monoclinic MoUO6 (space group P21/c, #14) / r²SCAN+rVV10 / density: 5.74 g/cm³ / energy above competing phases: -12 meV/atom / cohesive energy: 6.32 eV/atom
triclinic ReTe2 (space group P-1, #2) / HSE06+D3 / computed band gap: 0.4 eV
PtTe (space group R-3m) / r²SCAN+rVV10 / field gradient Vzz (Te): -19.4 ×10²¹ V/m² / field gradient's asymmetry (Te): 0.00
tetragonal Cu2BiYO2Se2 (space group P4mm, #99) / r2SCAN / nearest neighbours (Y–O): 2.26 Å / nearest neighbours (Bi–O): 2.30 Å / nearest neighbours (Cu–Se): 2.48 Å
tetragonal GaCr2W (space group P4/mmm, #123) / r2SCAN / nearest neighbours (W–Cr): 2.60 Å / nearest neighbours (Cr–Ga): 2.63 Å
Mg2Ga2S5, sheet, two layers, parallel, S over S / HSE06+D3 / electron affinity: 3.6 eV
MgIn2 (space group Cmmm) / AM05 / formation energy: 0.0 eV/atom
orthorhombic MgCs2Te2 (space group Ibam, #72) / HSE06 / computed band gap: 3.1 eV